Calculated properties

Q: What does PBE give for ZrMnNi (Amm2)?
A: The total magnetic moment is 0.00 μB/formula unit.

Q: What does r2SCAN give for monoclinic Li4SeO5 (C2/c)?
A: The magnetic moment per formula unit is 0.00 μB.

Q: What does r2SCAN give for monoclinic SnRhAg2Se4 (P2/m)?
A: The net moment is 0.00 μB/formula unit.

Q: What does HISS give for CeY2In3 (P4/mmm) (remark: another spin order may be lower)?
A: The total spin moment per formula unit is 0.97 μB.

Q: What does r2SCAN give for tetragonal K2CaH4F8 (P4/nnc)?
A: The total magnetic moment is 0.00 μB/formula unit.

Task: estimate the PBEsol+SOC result for tetragonal UAsS (I4/mmm) (remark: doubtful).
Answer: total spin moment 1.48 μB per formula unit

Task: estimate the SCAN result for skutterudite Os4CeP12.
Answer: net magnetic moment 0.00 μB/formula unit

Task: estimate the r2SCAN result for tetragonal Re3InN6 (I41/amd).
Answer: total magnetic moment per formula unit 0.00 μB

Q: What does r²SCAN+rVV10 give for tetragonal V2ZnK2O7 (P-421m)?
A: The total spin moment is 0.00 μB per formula unit.

Q: What does PBE give for tetragonal Ga2IrCo3V2 (P-4m2)?
A: The net moment per formula unit is 4.0 μB.

Q: What does r²SCAN+U give for tetragonal Mo12CoZn5Si3O48 (I-4) (remark: the magnetic order is undecided)?
A: The magnetic moment is 3.00 μB per formula unit.

Task: estimate the r2SCAN result for Mn2IrGe (P4/mmm) (remark: other calculations of this phase find no net moment).
Answer: total spin moment 7.28 μB/formula unit

Task: estimate the r2SCAN result for Ba3SrTa2O9 (P-3m1).
Answer: total spin moment per formula unit 0.00 μB

Task: estimate the r2SCAN result for Sc2Fe3Ga (R-3m).
Answer: net moment per formula unit 0.00 μB

Task: estimate the r2SCAN result for Ta7Fe17Ga8 (I4mm).
Answer: net moment 2.14 μB per formula unit

Q: What does HSEsol give for hexagonal ZnKP (P63/mmc)?
A: The net moment is 0.00 μB/formula unit.

Q: What does r²SCAN+U give for orthorhombic Co3O5B (Pbam)?
A: The magnetic moment is 3.00 μB/formula unit.

Q: What does r²SCAN+rVV10 give for tetragonal CdK2GeTe4 (I-42m)?
A: The net moment per formula unit is 0.00 μB.

Q: What does r²SCAN+rVV10 give for orthorhombic Mo2WO7 (P212121) (remark: the magnetic order is undecided)?
A: The magnetic moment is 0.00 μB/formula unit.

Q: What does r2SCAN give for Co7Ni5 (Pmm2)?
A: The magnetic moment is 16.33 μB per formula unit.

Q: What does r2SCAN give for Rh2Mo3O12 (R-3)?
A: The magnetic moment is 0.00 μB per formula unit.

Task: estimate the PBEsol result for orthorhombic AlZn2Sc3 (Cmmm).
Answer: magnetic moment 0.00 μB per formula unit

Q: What does r2SCAN give for Fe8Co2GaSn (I4/mmm) (remark: another spin order may be lower)?
A: The magnetic moment is 24.67 μB per formula unit.

Q: What does r²SCAN+U give for Ca2MnWO6 (P21/c)?
A: The magnetic moment is 0.00 μB per formula unit.

Q: What does r2SCAN give for rhombohedral ZnFe2C (R3m)?
A: The magnetic moment per formula unit is 3.13 μB.

Q: What does PBE+D3(BJ) give for hexagonal ReTi3S8 (P-6m2)?
A: The total spin moment is 0.16 μB per formula unit.

Q: What does r2SCAN give for hexagonal Ga2Pd3Ca (P6/mmm)?
A: The magnetic moment is 0.00 μB per formula unit.

Q: What does r2SCAN give for hexagonal AlMgY (P-62m)?
A: The magnetic moment per formula unit is 0.00 μB.

Task: estimate the r2SCAN result for PrOsSi (I41md) (remark: 4f moments left out).
Answer: total spin moment per formula unit 0.00 μB

Task: estimate the mBEEF result for tetragonal FePdOTe (P4/nmm) (remark: doubtful: it relaxed to a cell whose proportions differ from the given one's by over 8%; other calculations of this phase find no net moment).
Answer: magnetic moment per formula unit 4.29 μB

Q: What does r2SCAN give for trigonal CoAl (cobalt monoaluminide) (P-3m1) (remark: another spin order may be lower)?
A: The magnetic moment is 1.71 μB/formula unit.

Task: estimate the PBEsol result for FeO (Fm-3m) (remark: other calculations of this phase find no net moment).
Answer: net moment 4.0 μB/formula unit